First-principles data

crystal, symmetry, case, functional, remark, result
Ccce AuSn4(010) on Pm-3m YPt3(100), -, -, r2SCAN+rVV10, -, ideal work of separation (W_sep) 3.05 J/m²; minimum interfacial distance 2.65 Å
Ni3PdSi4, P21/m, interstitial He, r2SCAN meta-GGA, in a cell of 32 atoms, binding energy of a single interstitial He atom -3.31 eV; relaxation volume of one He interstitial 6.3 Å3
Hf2Mn5B4, "Fmmm, orthorhombic", -, r2SCAN meta-GGA, -, E_form -0.36 eV/atom
C5H5N5O5, "C2/c, monoclinic", -, r2SCAN+rVV10, -, electron DOS mass m_de 4.1 mₑ; effective density of states in the conduction band at 300 K 2.1e+20 cm^-3; ΔE to next CB 0.35 eV; valence-band hole effective mass 15 mₑ; hole DOS mass m_dh 17 mₑ; VB effective density of states at 300 K 1.7e+21 cm^-3
SnGeO4, Cmmm, -, rigid-ion Morse (force field), -, mean atomic volume 10.6 Å^3/atom
SrSnO3, "Imma, orthorhombic", H_i center, r2SCAN with HSE06 band edges, "The perfect crystal gains by a distortion that a defect or a carrier set off in another calculation, so it is probably unstable at 0 K, and these numbers are for the undistorted form", transition level ε(+1/0) measured from the VBM 3.45 eV; transition level ε(+1/0) measured down from the CBM 0.02 eV
Sr3SeS2, "Immm, orthorhombic", -, r2SCAN+rVV10, -, principal component of the electric field gradient at the selenium site 1.12 ×10²¹ V/m²; asymmetry parameter η of the Se EFG tensor 0.41; principal component of the electric field gradient at the sulfur site -0.26 ×10²¹ V/m²; asymmetry parameter η of the S EFG tensor 0.88; absolute value of the nuclear quadrupole coupling constant of sulfur 0.436 MHz; highest-frequency S NQR line 0.244 MHz
HgUBr3, R-3, -, r2SCAN+rVV10, -, mean net atomic charge of Hg from Bader analysis 0.02 e; mean net atomic charge of U from Bader analysis 1.97 e; mean net atomic charge of Br from Bader analysis -0.66 e
CuC2N3, "Cmcm, orthorhombic", V_Cu center, r2SCAN+rVV10 with HSE06 band edges, -, "0–0 transition energy for electron capture starting from charge state 0 2.01 eV; relaxation energy for electron capture in charge state 0 0.28 eV; ⟨ħω⟩ (e⁻ capture, initial q = 0) 108 meV; classical ΔE_b for nonradiative electron capture at charge 0 2.73 eV; peak photon energy emitted if electron capture by the 0 charge state is radiative 1.74 eV; emission FWHM at 300 K for electron capture in charge state 0 0.41 eV"
V4AuGeN2, "P-6m2, hexagonal", -, r2SCAN meta-GGA, -, ratio of absorption cross-section to particle volume for a small sphere suspended in water at wavelengths of 400 to 700 nm 16 μm²/μm³; ratio of absorption cross-section to particle volume for a small sphere suspended in water at wavelengths of 700 to 1350 nm 3.7 μm²/μm³
Ba2AlNbO6, "Fm-3m, cubic", F_O center, r2SCAN with HSE06 band edges, further charges may be stable, number of unpaired electrons in the +1 charge state 0.00; number of unpaired electrons in the 0 charge state 1
Mg(10-10)/1L HfSe2 junction, -, -, r2SCAN+rVV10, -, work per unit area to rigidly separate the interface 0.732 J/m²; height of the monolayer above the substrate surface 2.22 Å; contact work function 3.76 eV; ΔE_vac on adding the sheet 1.04 eV
Mn4CrO8, "C2/m, monoclinic", -, r2SCAN+U, -, energy separation to the next valence band of the same spin 0.35 eV
C6H4Br2S, P21/c, at 1.5 GPa, RS-DDH, -, calculated bandgap 4.19 eV
Ba2CaMg, "P4mm, tetragonal", -, r2SCAN meta-GGA, -, reflectivity at 450 nm 49 %; reflectivity at 550 nm 57 %; reflectivity at 633 nm 62 %; reflectivity at 650 nm 63 %
MoAu3P2, "P21, monoclinic", -, r2SCAN+rVV10, -, mean atomic volume 16.3 Å^3/atom